When NaHS in No. 11 is calculated with HSE12, the atomic volume is 17.2 Å³ per atom. When AgBiMo2O8 in No. 82 is calculated with HSE06, the calculated bandgap is 3.44 eV.